Calculated properties

PBE run on Sb₃Ti₅Zn (P6₃/mcm, no. 193) finished: net magnetisation = 0.00 μB per formula unit
PBE+U run on GaGd₂Tc (P6₃cm, no. 185) (remark: another spin order may be lower) finished: magnetic moment = 14.5 μB per formula unit
r2SCAN+rVV10 run on Al₅C₃N (P6₃/mmc, no. 194) finished: net moment per formula unit = 0.00 μB
vdW-DF3-opt2 run on Sn₃Y₅ (P6₃/mcm, no. 193) finished: net magnetisation = 0.00 μB per formula unit
r2SCAN run on BeIr₂Se₄ (Fd3̄m, no. 227) finished: magnetic moment per formula unit = 0.00 μB
PBE run on orthorhombic vanadium hemicarbide finished: magnetic moment = 0.00 μB/formula unit
r2SCAN+U run on vanadium tribromide (P6₃/mcm, no. 193) finished: magnetic moment per formula unit = 0.00 μB
PBEsol run on AcMgGa2 (Pnma) finished: magnetic moment = 0.00 μB/formula unit
PBEsol run on F₁₂Na₄SiV (R3̄m, no. 166) (remark: another spin order may be lower) finished: net moment per formula unit = 1.00 μB
PBEsol run on Co₂MnNi₂Pt₃ (Cm, no. 8) (remark: another spin order may be lower) finished: net moment = 9.65 μB/formula unit
r2SCAN run on FeLa₂MnSi₄ (Amm2, no. 38) finished: total spin moment = 0.00 μB/formula unit
HSE06 run on La₄Mn₂NiPt₅Si₈ (Fmm2, no. 42) (remark: another spin order may be lower) finished: total magnetic moment per formula unit = 8.17 μB